{"compound": "orthorhombic Rh4PdB2", "space_group": "Ima2, #46", "method": "DFT (r2SCAN)", "formation energy [eV/atom]": -0.2}
{"compound": "tetragonal CePuMn2As2O2", "space_group": "P4mm, #99", "method": "DFT (r2SCAN)", "states at the Fermi level [per eV per atom]": 0.29}